Computed values

crystal; symmetry; functional; remark; energy relative to the ordered R-3m structure [meV per atom]
Sc2AsSb; No. 74; optPBE-vdW; doubtful: it includes the strain energy of another functional's geometry; 23.20